At the DFT-r2SCAN level, Ni₁₂Zr [I4/mmm, tetragonal] shows a resistivity × MFP, worst axis of 11.5 ×10⁻¹⁶ Ω m² and a degree of transport spin polarisation of 34 %.
According to DFT-r2SCAN, Al₂NbZn [I-4m2, tetragonal] has a reflectance at 450 nm of 45 %, a reflectance at 550 nm of 43 %, a reflectance at 633 nm of 43 % and a reflectance at 650 nm of 43 %.
According to DFT-r2SCAN, Ti3MnRh2Ga3 [P-62m] has a V_zz(Ti) of 2.20 ×10²¹ V/m², an EFG asymmetry (Ti) of 0.76, a Ti NQCC (absolute value) of 13.1 MHz, a max. NQR freq. (Ti) of 2.64 MHz, a V_zz(Mn) of 2.20 ×10²¹ V/m² and an EFG asymmetry (Mn) of 0.00.
At the DFT-HSE06 level, Rb17CuC18O18N18 [C2] shows a theoretical E_g (direct) of 4.92 eV and a theoretical band gap with SOC of 4.88 eV.
At the r²SCAN+rVV10 level, BaLi₂Si [Pmmn, orthorhombic] shows an E_f of -0.34 eV/atom.
According to DFT-PBEsol, rock-salt GaTe ((001)-plane biaxial strain: +2.25%) has a near-Fermi-level density of states (DOS, window half-width ≈ 0.2 eV) of 0.423 states/eV per atom, an average electron speed at the Fermi level of 10.66 10⁵ m/s, an energy relative to the unstrained structure of 7.513 meV per atom and a half-trace of the in-plane stress tensor (compression negative) of 2.300 GPa.
At the DFT-r2SCAN level, AsNaS₂ [P2₁/c, monoclinic] (T = 300 K) shows a median mean free path (MFP) of heat-conducting phonons of 14 nm, a median speed of heat-carrying phonons of 1.8 km s⁻¹ and a median lifetime of heat-carrying phonons of 6.4 ps.
At the DFT-r2SCAN level, MgPt3(SO4)6 [R3] (at 300 K) shows an isochoric heat capacity Cv of 2.06 MJ/(m³ K).